formula	space group	method	states at the Fermi level [per eV per atom]
RbMnP2Se7	P1	r²SCAN+rVV10	0.12
Ca3AgAu6Ge4	Imm2	DFT (r2SCAN)	0.31
Sr3Ag5In6	Pmmn	DFT (r2SCAN)	0.39
GaSn5	Cmmm	DFT (r2SCAN)	0.51
Rb3TlPu3Se8	R-3m	r²SCAN+rVV10	0.64
Sc5IrGa2	I4/mcm	DFT (r2SCAN)	0.67
Y3Rh4Ge4	Immm	DFT (r2SCAN)	0.45
Sr3LaAl8	P3m1	DFT (r2SCAN)	0.50
Mg12In6Al	R-3	DFT (r2SCAN)	0.37
CaIrZnGa	C2/m	DFT (r2SCAN)	0.37
NpMn2Ge2	I4/mmm	DFT (r2SCAN)	0.30
Mg3Zr13	Amm2	DFT (r2SCAN)	0.86